Computed values

With r2SCAN+rVV10, we obtain for MoTeSe in P-3m1 (temperature: 300) a lattice thermal conductivity along c at 300 K by the Boltzmann equation in r2SCAN of 2.15 W/(m K).
With r²SCAN, we obtain for GaN (gallium nitride) (temperature: 300) a lattice thermal conductivity along c at 300 K by the Boltzmann equation in r2SCAN of 232.22 W/(m K) and a rise in the lattice thermal conductivity in r2SCAN at 300 K with one isotope of each element of 36.5 %. As measured, it has a thermal conductivity of 2 W/(cm K) (single crystal, 1e+18 carriers per cm³, along c, 298 K, n-type, laser flash).